| compound | symmetry | functional | result |
|---|---|---|---|
| BaMg30NiO32 | P4/mmm | hybrid DFT (HSE06) | sizes of the largest moments within atomic spheres (Ni) 1.65 μB |
| Cs2NaFeF6 | Fm-3m | hybrid DFT (HSE06) | sizes of the largest moments within atomic spheres (Fe) 4.14 μB |
| MgVCl4 | P2/m | hybrid DFT (HSE06) | sizes of the largest moments within atomic spheres (V) 2.49 μB |
| PbMgFe2O6 | R3 | hybrid DFT (HSE06) | sizes of the largest moments within atomic spheres (Fe) 3.99 μB |